DFT results

tetragonal AgGaGeS4 [I-4, #82] by r2SCAN (remark: signs depend on the cell's orientation) => piezoelectric strain coefficient (d14) -5.7 pC/N, piezoelectric strain coefficient (d15) -4.5 pC/N, piezoelectric strain coefficient (d31) 0.1 pC/N, piezoelectric strain coefficient (d36) -8.6 pC/N
wurtzite ZnO [P63mc], Sn on Zn's site next to Sn on Zn's site by r2SCAN (remark: Sn_Zn–Sn_Zn(+4) may not be converged) => transition level above valence band (+4/+2) 0.56 eV